Computed values

## ScS4 in P4/mcc
MACE-MPA-0 (machine-learned potential) results
volume of the conventional unit cell (Z = 2): 213.1 Å³
volume per atom: 21.31 Å³

## magnesium tin chloride (MgSnCl6) in P312
WC results
volume of the conventional unit cell: 183.0 Å³
number of formula units Z: 1